DFT results

Calculations on the (110) face of manganese (Mn) in Fm3̄m (12.4 Å film) with PBE (remark: doubtful) yield a mean distance to the nearest neighbour of 2.366 Å, a distance between the film's outermost nuclei of 10.78 Å and a shortest distance between two atoms of 2.269 Å.
Calculations on SnGeSi₄ in I4̄m2 with GFN1-xTB (tight binding) yield a shear modulus (Hill average) of 32.19 GPa, a Young's modulus (Hill average) of 84.96 GPa, an elastic constant C11 of 129.0 GPa, an elastic constant C12 of 44.54 GPa, an elastic constant C13 of 63.04 GPa and an elastic constant C33 of 107.5 GPa.
With r²SCAN, we obtain for europium scandium sulfide (EuScS₂) in R3̄m a largest atomic moment of 6.76 μB, a magnetisation of 0.00 T, a size of the spin polarisation at Fermi level of 0.0 % and a lead of parallel spins over the best other order of -5 meV per magnetic atom.
Calculations on a neutral S-on-P antisite in Nb4C2PS in P-6m2 (under +2.4% of biaxial strain in the (0001) plane, 32-atom cell, from the pure elements) with PBEsol (remark: doubtful: it includes the strain energy of another functional's geometry) yield a formation energy of -0.25 eV.
Calculations on beta-platinum(II) iodide with r2SCAN+D4 yield a density of 7.48 g/cm³. Experimentally, it has a density of 7.65 g/cm³.
With r²SCAN, we obtain for the Sc-Be-Al compound Sc₂BeAl in Fm3̄m a volume of 17.8 Å³ per atom.
With PBE+D3(BJ), we obtain for an atomically thin sheet of MoSeTe in R3m (4 layers) a cleavage energy of 0.68 J/m².
Calculations on the Ti-Ni-Pt compound Ti₂NiPt in Pmm2 with r²SCAN yield a formation energy of -0.66 eV per atom.
Calculations on Mg3In2N in R-3m with r²SCAN yield a formation energy of -0.41 eV per atom.
With r2SCAN+D4, we obtain for Pt5C2O2Cl10 in P1 a formation energy of -0.62 eV per atom.
With r²SCAN, we obtain for tritin tetroxide (Sn₃O₄) in Pccn a magnetic moment of 0.00 μB per atom.
Calculations on BiSI in P4/mmm with r2SCAN+D4 yield a density-of-states mass of the electrons of 0.36 mₑ, an electrons' least distance to the next band, among the states near their edge of 0.03 eV, an electron mass in the lightest direction of 0.04 mₑ, an electron mass in the heaviest direction of 0.37 mₑ, an electrons' distance to the next band at their edge of 0.06 eV and a density-of-states mass of the holes of 1.62 mₑ.